{"formula": "Sr3NbAs4", "sg": "Pnma", "xc": "r2SCAN+rVV10", "mean Bader charge (Sr) [e]": 1.43, "mean Bader charge (Nb) [e]": 1.19, "mean Bader charge (As) [e]": -1.37}
{"formula": "RbCaInBr6", "sg": "P-31c", "xc": "DFT-r2SCAN", "r2SCAN gap without the coupling [eV]": 3.45}
{"formula": "Zr2Ga2Al", "sg": "Fdd2", "xc": "DFT-r2SCAN", "unscreened plasma energy of free electrons [eV]": 3.33, "least unscreened plasma energy over polarisations [eV]": 2.66, "lowest plasmon [eV]": 16.16, "sunlight absorbed by an opaque piece [%]": 47, "daylight through a 10 nm film [%]": 25, "width of hyperbolic range [eV]": 0.00}
{"formula": "Sc4Pt2In5", "sg": "P2/m", "xc": "DFT-r2SCAN", "bulk modulus [GPa]": 81}
{"formula": "α-SnO", "sg": "P4/nmm", "case": "sheet, 1L nanosheet", "xc": "rev-vdW-DF2", "cleavage energy [J/m²]": 0.41}
{"formula": "Y2Pd4AlSn", "sg": "P-3m1", "xc": "DFT-r2SCAN", "interband ε2 (0.5 eV)": 76, "interband ε2 (0.75 eV)": 21, "interband ε2 (1 eV)": 16, "interband ε2 (1.25 eV)": 16, "interband ε2 (1.5 eV)": 13, "interband ε2 (2 eV)": 5.8}
{"formula": "KNa4CuO2Se", "sg": "P4/mmm", "xc": "r2SCAN+SOC", "valence spin splitting [meV]": 0.00, "valence spin splitting coefficient α [eV Å]": 0.00, "conduction spin splitting [meV]": 0.00, "conduction spin splitting coefficient α [eV Å]": 0.00}
{"formula": "Ag2InBS4", "sg": "I-4", "xc": "DFT-r2SCAN", "shear modulus [GPa]": 17.7, "Young's modulus [GPa]": 49.2, "Poisson ratio": 0.39, "density [g/cm³]": 4.82, "hydrostatic bulk modulus [GPa]": 73.6, "universal anisotropy index": 0.29}